DFT results

cubic Ti₃NbC₄ (space group P-43m) / r2SCAN+SOC / unit cell volume 106.9 Å³ / number of formula units Z 1
monoclinic ordered Ta₀.₂₅Nb₀.₇₅Mo (space group P2/m) / DFT-PBEsol / unit cell volume 130.3 Å³ / number of atoms in the cell 8